DFT results

Boltzmann equation in r2SCAN+U predicts that Cu₂TiO₄ (I4₁/amd, No. 141) (temperature: 300) (remark: without scattering by spins) has a r2SCAN+U direction-averaged lattice thermal conductivity κL at 300 K of 13.4 W/m-K, a lattice thermal conductivity along the least conductive direction at 300 K (BTE, r2SCAN+U) of 4.21 W/m-K and a r2SCAN+U Boltzmann-transport phonon thermal conductivity anisotropy factor (highest/lowest direction) at T = 300 K of 4.29.